Within DFT-PBEsol, ordered Na1.75Li0.25S (space group P-43m, No. 215) is found to have a unit cell volume (12 atoms) of 264.5 Å³.
Ni2Ag3NaO6 (space group R-3c, No. 167) was studied in DFT-r2SCAN, where its unit cell volume (hexagonal axes) equals 827.3 Å³ and its number of formula units Z equals 6.
RhSr2O5 (space group Pnma, No. 62) was studied in DFT-r2SCAN, where its unit cell volume equals 426.2 Å³ and its number of atoms in the cell equals 32.
CuRbSe (space group I41/amd, No. 141) was studied in r2SCAN+rVV10, where its unit cell volume equals 759.6 Å³ and its number of atoms in the cell equals 24.
CuRu (space group R-3m, No. 166) was studied in AM05, where its unit cell volume (hexagonal axes, Z = 3) equals 75.09 Å³.
Within DFT-PBEsol, Al2Au5 (space group C2/c, No. 15) is found to have a unit cell volume of 460.5 Å³, a number of atoms in the cell of 28 and a volume per atom of 16.45 Å³.
LuZnKH6 (space group P3m1, No. 156) was studied in DFT-r2SCAN (remark: doubtful: it relaxed to a cell whose proportions differ from the given one's by over 8%), where its unit cell volume equals 99.66 Å³ and its number of formula units Z equals 1.
Within DFT-r2SCAN, RhMo5Nb6 (space group Immm, No. 71) is found to have a unit cell volume (24 atoms) of 397.0 Å³.
AlZnEr (space group P63mc, No. 186) was studied in DFT-r2SCAN, where its unit cell volume equals 119.6 Å³, its number of formula units Z equals 2 and its volume per atom equals 19.94 Å³.
Within DFT-r2SCAN, tI32-BaGe3 is found to have a unit cell volume (32 atoms) of 784.3 Å³.
ThCoAl2Si (space group I4mm) was studied in DFT-r2SCAN, where its unit cell volume equals 176.8 Å³ and its number of formula units Z equals 2.
CaSnB2O6 (space group R-3, No. 148) was studied in DFT-r2SCAN, where its unit cell volume (hexagonal axes) equals 330.3 Å³ and its number of atoms in the cell equals 30.
SrAgCdF6 (space group C2) was studied in DFT-r2SCAN, where its unit cell volume (18 atoms) equals 299.7 Å³.
Within PBE0-1/3, Ga6PAs5 (space group C2) is found to have a unit cell volume (Z = 2) of 533.4 Å³.
Within DFT-r2SCAN, K3Dy2ErO6 (space group C2/m) is found to have a unit cell volume of 380.2 Å³ and a number of atoms in the cell of 24.
NdB3F12 (space group P63/m, No. 176) was studied in DFT-r2SCAN, where its unit cell volume equals 407.0 Å³ and its number of atoms in the cell equals 32.
Al2Bi2BaO7 (space group R32, No. 155) was studied in DFT-PBEsol, where its unit cell volume (hexagonal axes, Z = 3) equals 632.4 Å³.
Ga2In4P5As (space group P3m1, No. 156) was studied in DFT-HSE06, where its unit cell volume equals 292.5 Å³, its number of atoms in the cell equals 12 and its volume per atom equals 24.38 Å³.
GeTe2 (germanium ditelluride) (space group I-42d, No. 122) was studied in DFT-PBEsol, where its unit cell volume equals 376.9 Å³ and its number of atoms in the cell equals 12.
ZnO (zinc oxide) (space group P63mc, No. 186) was studied in DFT-r2SCAN, where its unit cell volume equals 236.0 Å³ and its number of formula units Z equals 10.
Within DFT-r2SCAN, Si9O4N6 (space group P21, No. 4) is found to have a unit cell volume of 500.8 Å³ and a number of formula units Z of 2.
Within PET-OMat-S (machine-learned potential), NiCoSi4 (space group P4/mmm, No. 123) is found to have a unit cell volume (Z = 1) of 77.65 Å³.
Within r2SCAN+SOC, Ni3Si (trinickel silicide) (space group P63/mmc, No. 194) is found to have a unit cell volume of 83.35 Å³, a number of formula units Z of 2 and a volume per atom of 10.42 Å³.
MoW4TaAs6 (space group P3m1, No. 156) was studied in DFT-r2SCAN, where its unit cell volume equals 212.4 Å³ and its number of atoms in the cell equals 12.
YZnSi (space group I41md) was studied in rVV10, where its unit cell volume (Z = 4) equals 240.0 Å³ and its volume per atom equals 20.00 Å³.
PuClF (space group P-6m2, No. 187) was studied in DFT-r2SCAN, where its unit cell volume equals 57.18 Å³, its number of atoms in the cell equals 3 and its volume per atom equals 19.06 Å³.
LaRh4Te (space group P-6m2) was studied in DFT-r2SCAN, where its unit cell volume (Z = 1) equals 113.1 Å³.
Within DFT-PBEsol, ordered Ta0.5Nb0.5As0.25P0.75 (space group Cm, No. 8) is found to have a unit cell volume of 254.2 Å³, a number of atoms in the cell of 16 and a volume per atom of 15.89 Å³.
Zr3AlSi2Se2S (space group Pmmn, No. 59) was studied in DFT-r2SCAN, where its unit cell volume equals 332.5 Å³ and its number of atoms in the cell equals 18.
Be4Pd5P (space group Amm2, No. 38) was studied in DFT-r2SCAN, where its unit cell volume equals 488.4 Å³ and its number of formula units Z equals 4.
InI (indium(I) iodide) (space group Cmcm, No. 63) was studied in DFT-r2SCAN, where its unit cell volume equals 302.5 Å³ and its number of atoms in the cell equals 8.
SnCdPb2S4 (space group P4mm, No. 99) was studied in WC, where its unit cell volume equals 191.9 Å³, its number of formula units Z equals 1 and its volume per atom equals 23.99 Å³.